{"formula": "InGa₂TiP₄", "sg": "P4̄2m", "case": "constrained to the InGa₂AlP₄ lattice", "xc": "PBEsol+DMFT", "coefficient of the T-linear term in the electronic heat capacity [mJ/(mol K²)]": 15.088}
{"formula": "Pb₂RuTaO₆", "sg": "P4/mmm", "case": "under biaxial strain of +2% in the (110) plane, other dimensions fixed", "xc": "PBEsol+DMFT", "coefficient of the T-linear term in the electronic heat capacity [mJ/(mol K²)]": 28.94}
{"formula": "Mg₂TiAl", "sg": "P4/mmm", "xc": "PBEsol+DMFT", "coefficient of the T-linear term in the electronic heat capacity [mJ/(mol K²)]": 7.188}
{"formula": "V₂Ir₃In", "sg": "P4/mmm", "xc": "PBEsol+DMFT", "coefficient of the T-linear term in the electronic heat capacity [mJ/(mol K²)]": 17.430}
{"formula": "Ta₂WVC₄", "sg": "Pmm2", "xc": "PBEsol+DMFT", "coefficient of the T-linear term in the electronic heat capacity [mJ/(mol K²)]": 15.480}
{"formula": "MnC₄", "sg": "Pnnm", "case": "constrained to the MnB₄ lattice", "xc": "PBEsol+DMFT", "coefficient of the T-linear term in the electronic heat capacity [mJ/(mol K²)]": 20.780}
{"formula": "Li2LaRh", "sg": "Cmcm", "xc": "PBEsol+DMFT", "coefficient of the T-linear term in the electronic heat capacity [mJ/(mol K²)]": 5.352}
{"formula": "Ta2WNbP4", "sg": "P-6m2", "xc": "PBEsol+DMFT", "coefficient of the T-linear term in the electronic heat capacity [mJ/(mol K²)]": 5.784}
{"formula": "MgZrRu4", "sg": "F-43m", "xc": "PBEsol+DMFT", "coefficient of the T-linear term in the electronic heat capacity [mJ/(mol K²)]": 21.576}
{"formula": "W₂IrRu", "sg": "Cmmm", "xc": "PBEsol+DMFT", "coefficient of the T-linear term in the electronic heat capacity [mJ/(mol K²)]": 7.916}
{"formula": "TiNb₂Ge", "sg": "Cmcm", "xc": "PBEsol+DMFT", "coefficient of the T-linear term in the electronic heat capacity [mJ/(mol K²)]": 8.192}
{"formula": "Co₂Ag₂Cu", "sg": "C2/m", "case": "(001) surface plane, film thickness 11.0 Å", "xc": "PBEsol+DMFT", "coefficient of the T-linear term in the electronic heat capacity [mJ/(mol K²)]": 114.55}
{"formula": "Ti6AgAl", "sg": "P-6m2", "xc": "PBEsol+DMFT", "coefficient of the T-linear term in the electronic heat capacity [mJ/(mol K²)]": 43.520}
{"formula": "Hf₂MnRh", "sg": "Fm3̄m", "xc": "PBEsol+DMFT", "coefficient of the T-linear term in the electronic heat capacity [mJ/(mol K²)]": 4.572}
{"formula": "Ca₂Ti₂O₅", "sg": "P4/mmm", "xc": "PBEsol+DMFT", "coefficient of the T-linear term in the electronic heat capacity [mJ/(mol K²)]": 9.171}
{"formula": "CsRu₂P₂", "sg": "I4/mmm", "xc": "PBEsol+DMFT", "coefficient of the T-linear term in the electronic heat capacity [mJ/(mol K²)]": 5.980}
{"formula": "CaCuFeGe₂", "sg": "I4̄m2", "case": "(001) biaxial strain, ε = +1.2%", "xc": "PBEsol+DMFT", "remark": "not the ground state", "coefficient of the T-linear term in the electronic heat capacity [mJ/(mol K²)]": 36.265}
{"formula": "Hf₂ZrTiN₄", "sg": "Pmmm", "xc": "PBEsol+DMFT", "coefficient of the T-linear term in the electronic heat capacity [mJ/(mol K²)]": 7.648}
{"formula": "Pt₅Ni₄", "sg": "C2/m", "case": "(100) surface plane, film thickness 8.0 Å", "xc": "PBEsol+DMFT", "coefficient of the T-linear term in the electronic heat capacity [mJ/(mol K²)]": 93.24}
{"formula": "Ba4NiAgO8", "sg": "Cmmm", "xc": "PBEsol+DMFT", "coefficient of the T-linear term in the electronic heat capacity [mJ/(mol K²)]": 3.84}
{"formula": "Hf₂CrMn", "sg": "Fm3̄m", "case": "-1% uniaxial deformation along [111]", "xc": "PBEsol+DMFT", "coefficient of the T-linear term in the electronic heat capacity [mJ/(mol K²)]": 42.28}
{"formula": "MoAl", "sg": "Fd-3m", "case": "(110) surface, 4.4 Å film", "xc": "PBEsol+DMFT", "coefficient of the T-linear term in the electronic heat capacity [mJ/(mol K²)]": 6.176}
{"formula": "MgCu2WN4", "sg": "I-42m", "case": "-3% uniaxial strain along [100]", "xc": "PBEsol+DMFT", "coefficient of the T-linear term in the electronic heat capacity [mJ/(mol K²)]": 8.960}
{"formula": "Zr₆Ni₂ON", "sg": "C2/m", "xc": "PBEsol+DMFT", "coefficient of the T-linear term in the electronic heat capacity [mJ/(mol K²)]": 13.98}